DFT results

We ran DFT (r2SCAN) on trigonal MgNb₃Mn₃Be₅ [P3m1] and found that its formation enthalpy is -0.02 eV/atom.
We ran r²SCAN+rVV10 with HSE06 band edges on the Ta (110)/YF₃ (001) interface and found that its n-type barrier height is 3.47 eV.
We ran r²SCAN+rVV10 on Pm-3m TiRu(100) on Pmn21 Cu2CdSiS4(010) (remark: this method failed a lab check: work of separation) and found that its work per unit area to separate the interface into two free surfaces is 1.82 J/m^2.
When Br on Se's site in BiAl2Se4 [P4/nnc] (in the growth that favours it most) is calculated with r²SCAN+rVV10 with HSE06 band edges, the defect formation energy of the +1 charge state for EF at the valence band edge is -0.88 eV, the defect formation energy of the 0 charge state for EF at the valence band edge is 1.29 eV and the defect formation energy of the -1 charge state for EF at the valence band edge is 3.59 eV.
We ran DFT (r2SCAN) on monoclinic Ti₂N₂O [C2/m] and found that its average distance from the Ti site to the atoms in its nearest-neighbour shell is 2.105 Å.
When rhombohedral BaRhZn₂ [R-3m] is calculated with DFT-PBEsol (remark: doubtful), the average band velocity magnitude at EF is 3.850 10⁵ m/s.
We ran DFT (r2SCAN) on monoclinic Au₄GaBi [C2/m] and found that its gold 5d density of states at the Fermi energy per eV per gold atom is 0.081, its gallium 4s density of states at the Fermi energy per eV per gallium atom is 0.11, its gallium 4p density of states at the Fermi energy per eV per gallium atom is 0.35, its bismuth 6s density of states at the Fermi energy per eV per bismuth atom is 0.020 and its bismuth 6p density of states at the Fermi energy per eV per bismuth atom is 0.49.
When Li2Mn(SO4)2·2H2O [P21/c] is calculated with r²SCAN+U+rVV10, the largest sphere-integrated spin magnetisation is 4.28 Bohr magnetons and the altermagnetic stabilisation energy, min E_other − min EAM is -1.8 meV per magnetic atom.
We ran DFT (r2SCAN) on monoclinic Cs₂W₂O₇ [P2₁/c] and found that its E_hull is 12 meV/atom, its energy of cohesion is 5.76 eV/atom, its theoretical density is 6.60 g/cm3 and its heat of formation with spin-orbit effects included is -2.371 eV/atom.
We ran DFT (r2SCAN) on orthorhombic Ca₂MgAsP [Cmc2₁] and found that its closest Mg–As contact distance is 2.58 Å, its closest Mg–P contact distance is 2.63 Å and its closest Ca–As contact distance is 2.92 Å.
We ran r²SCAN+rVV10 with HSE06 band edges on an As_{Se} center in tetragonal In₂TeSe₄ [I4/m] (in the growth that favours it most) and found that its formation energy with the Fermi level at midgap is 1.30 eV.
We ran r²SCAN+rVV10 with HSE06 band edges on a V_{Te} center in monoclinic Cu₂SiTe₃ [Cc] (site 4a at 0.39 0.42 0.13, in the growth that favours it most) (remark: further charges may be stable) and found that its defect formation energy of the 0 charge state for EF at the valence band edge is 2.04 eV.
When triclinic ZnNbF₆ [P-1] is calculated with DFT (r2SCAN), the E_hull is 20 meV/atom, the energy of cohesion is 4.64 eV/atom and the theoretical density is 4.13 g/cm3.
When triclinic C₉H₁₂CuN₄O₆ [P-1] is calculated with r²SCAN+rVV10, the mh* along [011] is 6.6 m₀.
We ran DFT (r2SCAN) on AgCd2PuO6 [R3] and found that its modulus of the Pu atomic spin moment with SO coupling is 1.18 Bohr magnetons.
We ran DFT (r2SCAN) on monoclinic Zr₂Pd₃Pt₄ [C2/m] and found that its shear modulus is 78.5 GPa, its Young modulus is 210 GPa, its negative ratio of transverse to axial strain is 0.33, its theoretical density is 14.6 g/cm3, its bulk modulus B is 211 GPa and its elastic anisotropy (universal index) is 0.62.
When TiMoAs2 [Pmc21] is calculated with DFT (r2SCAN), the shear modulus is 86.0 GPa, the Young modulus is 215 GPa, the negative ratio of transverse to axial strain is 0.25, the theoretical density is 7.30 g/cm3, the bulk modulus B is 140 GPa and the elastic anisotropy (universal index) is 0.80.
When tetragonal Mo₄FeB₃ [I4/mcm] is calculated with DFT (r2SCAN), the mean atomic volume is 11.1 Å3/atom.
When tetragonal P₂O₅ [P4₁22] is calculated with DFT (r2SCAN), the net magnetization is 0.00 Bohr magnetons per atom.
When tetragonal LaCu₂B₂C [I4/mmm] is calculated with DFT-PBEsol, the elastic constant C33 is 160.3 GPa, the elastic constant C44 is 66.76 GPa, the direction-averaged Drude plasma frequency is 4.984 eV, the ωp (basal plane) is 5.118 eV, the ωp ∥ c is 4.705 eV and the product of resistivity and electron mean free path, averaged over directions is 11.13 10⁻¹⁶ Ω m².
We ran DFT (r2SCAN) on cubic Mn₃GaC [Pm-3m] (remark: metallic, and in good metals electrons carry most of the heat) and found that its B/G is 1.66, its longitudinal acoustic velocity is 5.64 km s⁻¹, its transverse acoustic velocity is 3.26 km s⁻¹, its average acoustic velocity is 3.62 km s⁻¹, its ΘD is 463 K and its minimum lattice thermal conductivity is 1.2 W/m·K.
When an In₀.₁₂₅Al₀.₈₇₅N/Al₀.₂₅Ga₀.₇₅N heterostructure on GaN(0001) is calculated with HSE06+SOC, the conduction-band edge of Al₀.₂₅Ga₀.₇₅N above that of In₀.₁₂₅Al₀.₈₇₅N is -0.354 eV, the theoretical Eg(In₀.₁₂₅Al₀.₈₇₅N) is 4.338 eV and the theoretical Eg(Al₀.₂₅Ga₀.₇₅N) is 3.683 eV.
We ran a dielectric-dependent hybrid+SOC on Ba0.5Ca0.5Hf0.25Ti0.75O3/BaTiO3 on AgNbO3(001) (remark: this method failed a lab check: barrier for electrons) and found that its conduction-band edge of BaTiO₃ above that of Ba₀.₅Ca₀.₅Hf₀.₂₅Ti₀.₇₅O₃ is 0.005 eV.
When tetragonal MnCoGa [I4mm] is calculated with DFT (r2SCAN), the theoretical Eg is 0.00 eV.